amorphous Zr38La29Hf19Nb14 oxide; r2SCAN+rVV10 (remark: a learned potential made the glass); clamped-ion relative permittivity 4.53; relative permittivity εr (static) 25.1